{"formula": "HfZrO4", "sg": "Pc", "case": "Al on Zr's site next to Si on Hf's site, an ordered alloy", "xc": "HSE", "remark": "some electrons of Al_Zr–Si_Hf(-2) may be the host's own", "(-/2-) level relative to the valence band maximum [eV]": 5.17, "(-/2-) level's depth below the conduction band minimum [eV]": 0.42}
{"formula": "amorphous Ta2O5", "case": "interstitial Zn, mean over sites", "xc": "HSE", "remark": "this method failed its lab check; a learned potential made the glass; the carrier often lies away from the defect", "(2+/+) level relative to the valence band maximum [eV]": 4.44, "(2+/+) level's depth below the conduction band minimum [eV]": 0.44, "(+/0) level relative to the valence band maximum [eV]": 4.01, "(+/0) level's depth below the conduction band minimum [eV]": 0.87}
{"formula": "huntite (CaMg3(CO3)4)", "case": "Al at the Mg position (AlMg)", "xc": "HSE", "(2-/3-) level relative to the valence band maximum [eV]": 6.33, "(2-/3-) level's depth below the conduction band minimum [eV]": 0.70}
{"formula": "alpha-aluminum oxide", "sg": "R-3c", "case": "C–Zr complex (CAl–ZrAl)", "xc": "r²SCAN", "remark": "C_Al–Zr_Al(-3) has rearranged away from the named sites; the host may rearrange around C_Al–Zr_Al(-3); C_Al–Zr_Al(-4) has rearranged away from the named sites; the host may rearrange around C_Al–Zr_Al(-4)", "(3-/4-) level relative to the valence band maximum [eV]": 5.38}